Task: estimate the PBEsol result for Ag<sub>3</sub>O in P-31m.
Answer: E<sub>form</sub> -0.06 eV atom⁻¹